SrCaNi2O6 in P3m1 by r²SCAN → total magnetic moment 0.00 μB per formula unit
CsBTeS in Immm by r2SCAN+rVV10 → net magnetic moment 0.00 μB/formula unit
Ni5Pt in P-6m2, No. 187 by PBEsol+SOC (remark: another spin order may be lower) → magnetic moment per formula unit 3.62 μB
YCo4Al8 in I4/mmm by r²SCAN → magnetic moment 2.98 μB/formula unit
Li2S3Te in P21/c, No. 14 by HSE06 → M_tot 0.00 μB per formula unit
elpasolite CrF6NaRb2 by r2SCAN+U (remark: the magnetic order is undecided) → magnetic moment per formula unit 3.0 μB
HgRh2S4 in Fd-3m, No. 227 by r²SCAN → total spin moment 0.00 μB per formula unit
Ir5MoPt3 in Imm2, No. 44 by r²SCAN → magnetic moment 0.00 μB/formula unit
LuPd2Sb in Fm-3m by r²SCAN → magnetic moment 0.00 μB/formula unit
Bi2Pu in Cmcm, No. 63 by r2SCAN+rVV10 → total magnetic moment per formula unit 0.00 μB
AmF2O2Rb in R-3m, No. 166 by r²SCAN (remark: another spin order may be lower) → net magnetic moment per f.u. 4.00 Bohr magnetons
Fe9Ga7O24 in P1 by r²SCAN → net magnetic moment 0.00 μB/formula unit
Ca2H6V in Fm-3m, No. 225 by r²SCAN → magnetic moment 0.00 μB per formula unit
DyPdAl in P-62m by GGA-PBE (remark: 4f moments left out) → net magnetic moment 0.00 μB/formula unit
CoGe2O6Tl2 in C2221, No. 20 by r²SCAN (remark: another spin order may be lower) → total magnetic moment per formula unit 3.00 μB
AlRbTe2 in I-4m2, No. 119 by r²SCAN → total spin moment 0.00 μB/formula unit
LiNaO4Tc in Imma, No. 74 by r²SCAN → magnetic moment 1.00 μB/formula unit
FNi2O4P in P21/c, No. 14 by r2SCAN+U → total spin moment 0.00 μB/formula unit
B13NiY7 in P-6, No. 174 by r²SCAN → magnetic moment per formula unit 0.00 μB
Cd3Cs4F12Rb in Im-3m, No. 229 by r²SCAN → M_tot 1.0 μB per formula unit
Bi13As2 in C2/m by r2SCAN+rVV10 → total spin moment 0.00 μB/formula unit
CTeY2 in R-3m, No. 166 by r2SCAN+rVV10 → total magnetic moment per formula unit 0.00 μB
defect chalcopyrite HgIn2Se4 by HSE06+D3 → total magnetic moment per formula unit 0.00 μB
BFeMnO4 in Pnma, No. 62 by r²SCAN → net magnetic moment 0.00 μB per formula unit
F6GaRu in R-3, No. 148 by LDA → net magnetic moment 0.98 μB per formula unit
TmZr2Pb in Cmcm by r²SCAN (remark: 4f moments left out) → M_tot 0.00 μB per formula unit
Er2O2Se in P-3m1, No. 164 by r2SCAN-L (remark: other calculations of this phase find no net moment) → net magnetic moment per f.u. 5.95 Bohr magnetons
Br2Cl2Fr2Pd in Cmce, No. 64 by r2SCAN+rVV10 → magnetic moment 0.00 μB/formula unit
CuGe24P6PtSi32 in P1, No. 1 by r²SCAN (remark: the magnetic order is undecided) → magnetic moment 0.88 μB per formula unit
AlGeMn2 in P4/mmm, No. 123 by HLE17 (remark: other calculations of this phase find no net moment) → net magnetic moment 5.84 μB per formula unit
Li6N3Ni in Cm, No. 8 by r²SCAN → magnetic moment 0.00 μB per formula unit
Cl3HfK5Te3 in P21/m, No. 11 by r2SCAN+rVV10 → magnetic moment per formula unit 0.00 μB